First-principles data

When MgZnPdF6 in #163 is calculated with r²SCAN and HSE06, the electronic permittivity is 2.45, the ionic permittivity is 3.51, the refractive index is 1.56, the birefringence is 0.008, the reflectance below the gap is 0.048 and the electronic polarisability is 8.38 Å³ per formula unit.